Simulation summary

compound  theory  conduction band offset (second layer relative to the first layer) [eV]  valence band offset (first layer relative to the second layer) [eV]  calculated Eg(first layer) [eV]  calculated Eg(second layer) [eV]
Ge0.40625Si0.59375/Ge0.1875Si0.8125 heterojunction grown on Si0.5Ge0.5(001)  HSE06 + spin-orbit coupling  -0.195  0.120  0.924  0.849